DFT results

Ge$_{2}$Pt$_{2}$Th (P4/nmm), (001) surface plane, terminated by Th over Pt and, on the other side, terminated by Ge over 2 Pt by r2SCAN -> surface energy γ̄ (mean of top and bottom surfaces) 1.73 J m⁻², mean direction-averaged surface stress (tensile positive) 1.0 N/m
Ag$_{8}$Al$_{4}$La (I4/mmm), (110) surface plane, terminated by 2 Al over 2 Ag and, on the other side, terminated by 2 Ag over 2 Ag and LaAl$_{2}$ by r2SCAN -> surface energy γ̄ (mean of top and bottom surfaces) 1.17 J m⁻², mean direction-averaged surface stress (tensile positive) 1.0 N/m
L12 Rh$_{3}$Ta, (100) surface plane, terminated by TaRh over 2 Rh and, on the other side, terminated by 2 Rh over TaRh by r2SCAN -> surface energy γ̄ (mean of top and bottom surfaces) 2.91 J m⁻², mean direction-averaged surface stress (tensile positive) 2.2 N/m
C$_{2}$GaTa$_{3}$ (P6$_{3}$/mmc), (0001) surface plane, terminated by Ga over Ta and, on the other side, terminated by Ta over C by r2SCAN -> surface energy γ̄ (mean of top and bottom surfaces) 2.56 J m⁻², mean direction-averaged surface stress (tensile positive) 1.0 N/m
CdGaSSb (R3m), (10$\bar{1}$1) surface plane, terminated by Cd over Sb and, on the other side, terminated by S over Ga by r2SCAN+rVV10 -> surface energy γ̄ (mean of top and bottom surfaces) 0.77 J m⁻², mean direction-averaged surface stress (tensile positive) -0.1 N/m
Ba$_{4}$IrO$_{6}$ (R$\bar{3}$c), (10$\bar{1}$1) surface plane, terminated by a half layer of Ba over 2 O and, on the other side, terminated by a half layer of Ba over O by r2SCAN -> surface energy γ̄ (mean of top and bottom surfaces) 1.01 J m⁻², mean direction-averaged surface stress (tensile positive) 0.1 N/m
NbZnAl (Imma), (101) surface, ending in ZnAl2 over Nb and, on the other side, ending in Nb over Zn by r2SCAN -> surface energy γ̄ (mean of top and bottom surfaces) 2.14 J m⁻², mean direction-averaged surface stress (tensile positive) 2.1 N/m
B$_{2}$Co$_{5}$Ti$_{3}$ (P4/mbm), (310) surface plane, terminated by Ti$_{2}$Co$_{2}$B$_{2}$ over Ti and, on the other side, terminated by Ti over Ti and CoB by r2SCAN -> surface energy γ̄ (mean of top and bottom surfaces) 2.95 J m⁻², mean direction-averaged surface stress (tensile positive) 2.1 N/m
Ba4YCo3O12 (C2/m), (110) surface, ending in Ba over O and, on the other side, ending in Y over Ba by r2SCAN -> surface energy γ̄ (mean of top and bottom surfaces) 1.16 J m⁻², mean direction-averaged surface stress (tensile positive) 1.2 N/m
Bi$_{4}$O$_{3}$Sr$_{10}$ (I4/mmm), (103) surface plane, terminated by Sr over SrO and, on the other side, terminated by SrO over Sr by r2SCAN+rVV10 -> surface energy γ̄ (mean of top and bottom surfaces) 0.53 J m⁻², mean direction-averaged surface stress (tensile positive) 0.8 N/m
Gd$_{3}$O$_{24}$Y$_{13}$ (C2), (21$\bar{1}$) surface plane, terminated by 3 O over 3 O, 3 O, 3 O and GdY$_{5}$ and, on the other side, terminated by 3 O over 3 O, 3 O, 3 O and Gd$_{2}$Y$_{4}$ by r2SCAN -> surface energy γ̄ (mean of top and bottom surfaces) 1.05 J m⁻², energy of occupied surface states above the valence band maximum 0.45 eV, energy of the lowest unoccupied surface state below the CBM 0.44 eV, mean direction-averaged surface stress (tensile positive) 0.8 N/m
B$_{2}$Rh$_{5}$Sc$_{2}$Zn (P4/mbm), (210) surface plane, terminated by Rh$_{2}$B$_{2}$ over Rh and, on the other side, terminated by Sc over Sc and Rh$_{3}$Zn by r2SCAN -> surface energy γ̄ (mean of top and bottom surfaces) 2.24 J m⁻², mean direction-averaged surface stress (tensile positive) 1.5 N/m
iron mononitride (F$\bar{4}$3m), (111) surface plane, terminated by Fe over N and, on the other side, terminated by N over Fe by r2SCAN -> surface energy γ̄ (mean of top and bottom surfaces) 1.68 J m⁻², mean direction-averaged surface stress (tensile positive) 1.1 N/m
Ag2MnAlSe4 (I-4), (110) surface, ending in half a plane of Se over AgAl and, on the other side, ending in half a plane of Se over Se and AgMn by r2SCAN+rVV10 -> surface energy γ̄ (mean of top and bottom surfaces) 0.62 J m⁻², mean direction-averaged surface stress (tensile positive) 0.2 N/m
O$_{15}$Sc$_{16}$ (R$\bar{3}$m), (10$\bar{1}$1) surface plane, terminated by a half layer of Sc over a half layer of O, 4 Sc, 4 O, 4 Sc and 4 O and, on the other side, terminated by a half layer of O over a half layer of Sc and 3 O by r2SCAN -> surface energy γ̄ (mean of top and bottom surfaces) 1.31 J m⁻², mean direction-averaged surface stress (tensile positive) 1.1 N/m
Nb$_{5}$P$_{4}$Pd$_{4}$ (I4/m), (110) surface plane, terminated by a half layer of Pd over Pd and, on the other side, terminated by a half layer of Pd over NbP by r2SCAN -> surface energy γ̄ (mean of top and bottom surfaces) 1.59 J m⁻², mean direction-averaged surface stress (tensile positive) 1.3 N/m
V3O5F (Pmn21), (001) surface, ending in O over V and, on the other side, ending in F over V by r2SCAN -> surface energy γ̄ (mean of top and bottom surfaces) 0.86 J m⁻², mean direction-averaged surface stress (tensile positive) 0.0 N/m
CaPdPtGe2 (P4/nmm), (001) surface, ending in Ge over 2 Pd and, on the other side, ending in Ca over Pt by r2SCAN -> surface energy γ̄ (mean of top and bottom surfaces) 1.12 J m⁻², mean direction-averaged surface stress (tensile positive) -0.4 N/m
Ba$_{2}$In$_{4}$IrPt (Amm2), (100) surface plane, terminated by In over BaIr and, on the other side, terminated by In over BaPt by r2SCAN -> surface energy γ̄ (mean of top and bottom surfaces) 0.82 J m⁻², mean direction-averaged surface stress (tensile positive) 0.6 N/m
CuS$_{4}$Ti$_{2}$ (R$\bar{3}$m), (0001) surface plane, terminated by Ti over Cu and 4 S and, on the other side, terminated by Cu over 4 S by r2SCAN -> surface energy γ̄ (mean of top and bottom surfaces) 0.90 J m⁻², mean direction-averaged surface stress (tensile positive) -1.1 N/m
GdPdSb (P6$_{3}$mc), (10$\bar{1}$2) surface plane, terminated by Pd over Sb and, on the other side, terminated by Sb over Gd$_{2}$Pd by r2SCAN -> surface energy γ̄ (mean of top and bottom surfaces) 1.03 J m⁻², mean direction-averaged surface stress (tensile positive) 1.1 N/m
BeO$_{4}$Zn$_{3}$ (Pmn2$_{1}$), (100) surface plane, terminated by O over 2 Zn and, on the other side, terminated by ZnBeO$_{2}$ over O by r2SCAN -> surface energy γ̄ (mean of top and bottom surfaces) 1.20 J m⁻², mean direction-averaged surface stress (tensile positive) -0.5 N/m
Sr2MgReO6 (C2/m), (20-1) surface, ending in Mg over SrO2 and, on the other side, ending in SrO2 over O by r2SCAN -> surface energy γ̄ (mean of top and bottom surfaces) 1.39 J m⁻², mean direction-averaged surface stress (tensile positive) -0.3 N/m
InLi$_{2}$ (Cmcm), (010) surface plane, terminated by Li over Li and, on the other side, terminated by LiIn over LiIn by r2SCAN -> surface energy γ̄ (mean of top and bottom surfaces) 0.77 J m⁻², mean direction-averaged surface stress (tensile positive) 0.4 N/m